Q: What does r²SCAN give for trigonal InZr2B3 (#164)?
A: The unit cell volume is 161.8 Å³, the number of atoms in the cell is 12 and the volume per atom is 13.48 Å³.

Q: What does PBE+U give for Eu2SmAl11 (Immm)?
A: The unit-cell volume is 577.6 Å³, the number of formula units Z is 2 and the volume per atom is 20.63 Å³.